According to DFT (PBEsol), a (11-20) thin film of YScAu2Ga2 (about 9 Å thick) has a density of states within about 0.2 eV of the Fermi level of 0.627 states/eV per atom. At the rMS-RPBEl level, Cu2As (P4/nmm) shows a density of states within about 0.2 eV of the Fermi level of 0.323 states/eV per atom. According to DFT (PBEsol), RbCuCrTe2 (I-4m2) has a density of states within about 0.2 eV of the Fermi level of 0.413 states/eV per atom, a spin polarisation near the Fermi level of 100 % and a largest spin moment on one atom of 3.508 μB. According to DFT (PBEsol), L12 Fe3Pt (Pm-3m) has a density of states within about 0.2 eV of the Fermi level of 1.136 states/eV per atom, a mean Fermi velocity of 2.985 10⁵ m/s, a spin polarisation near the Fermi level of -39.86 %, a shear modulus (Hill average) of 58.70 GPa, a Young's modulus (Hill average) of 159.1 GPa and a largest spin moment on one atom of 2.583 μB. Measurements on it find an ordered moment of 2.7 μB (ordered fcc, for Fe).